tetragonal hafnium germanide Hf₂Ge in #140, under biaxial strain of -2.4% in the (001) plane / PBEsol / lattice strain perpendicular to the (001) planes 1.539 %
orthorhombic cesium iron oxide CsFeO₂ in #46 / r2SCAN linear response, mean field / linear-response MFA antiferromagnetic transition temperature T_N 1638 K
tetragonal strontium rhodium hydride Sr₂RhH₄ in #139 / r²SCAN / atomic volume 15.4 Å^3/atom
orthorhombic lithium metaarsenite in #29 / r²SCAN / net spin moment 0.00 μ_B/atom
ilmenite-type MgSnO3 in R-3 / PBEsol / shear modulus (VRH average) 78.68 GPa / Young's modulus (Voigt–Reuss–Hill average) 201.4 GPa / c11 288.9 GPa / c12 124.2 GPa / c13 83.63 GPa / c33 228.9 GPa
orthorhombic lead titanium tin oxide Pb₂TiSnO₆ in #25 / PBE / calculated VBM–CBM gap 2.03 eV
WS2, doped with 10^20.65 cm⁻³ Nb, grown at 1100 °C with anion share 0.7 / HSE06 with PBEsol spin-orbit shift / acceptor ionization energy E_A 0.177 eV
ThCr2Si2-type BaNi₂As₂ / PBEsol / lowest zone-centre optic mode frequency (negative when imaginary) 34.71 cm⁻¹
titanium nitride / PBEsol / intrinsic resistivity at 300 K 14.2 μΩ-cm; vs experiment: resistivity = 21.7 μΩ cm (fcc, 293 K)
tetragonal hafnium titanium carbide HfTiC₂ in #123 / PBEsol / intrinsic resistivity at 300 K 17.5 μΩ-cm
monoclinic lithium platinum oxide LiPt₂O₄ in #15 / r²SCAN / density 8.90 g/cc / energy relative to competing phases 146 meV per atom / cohesive energy (E_coh) 4.33 eV per atom
Zr3Pb in Cmcm / PBEsol / net spin moment 0.00 μ_B/atom
tetragonal Tl-2201, under biaxial strain of +0.75% in the (100) plane / PBE / c-axis lattice parameter 24.03 Å / density 7.615 g/cc / average nearest-neighbor distance 2.145 Å / minimum distance from Cu to its nearest neighbors 1.944 Å / d_max from Cu to its first coordination shell 1.968 Å; vs experiment: unstrained Tl2Ba2CuO6 (I4/mmm): density = 8.06 g/cm³; unstrained Tl2Ba2CuO6 (tetragonal, I4/mmm): a = 3.864, c = 23.139 Å
tetragonal lanthanum gold silicide LaAuSi in #109 / r²SCAN / net spin moment 0.00 μ_B/atom
L12 AlCu₃ / PET-OMAD-S (machine-learned potential) / formation energy from the elements -0.19 eV per atom; vs experiment: AlCu3 (phase not stated): formation enthalpy = -16.8 kcal/mol (298 K)
hexagonal potassium scandium oxide KScO₂ in #194 / r²SCAN / density 3.54 g/cc / energy relative to competing phases -108 meV per atom / cohesive energy (E_coh) 5.66 eV per atom; vs experiment: KScO2 (α-NaFeO2 type, R-3m): density = 3.46 g/cm³ (powder)